AlPtRh (space group I4mm) by DFT (r2SCAN) -> mean Bader charge (Rh) -1.07 e, mean Bader charge (Pt) -1.14 e, mean Bader charge (Al) 2.21 e
Mn5CP2 (space group Pnma) by r2SCAN+rVV10 -> volume 11 Å³ per atom
RhTi2V (space group P4/mmm) by DFT (r2SCAN) -> resistivity times mean free path along worst axis 16.7 ×10⁻¹⁶ Ω m²
Y2CF2 (space group P-3m1) by DFT (r2SCAN) -> mean on site force constant (Y) 183 N/m, mean on site force constant (C) 152 N/m, mean on site force constant (F) 93 N/m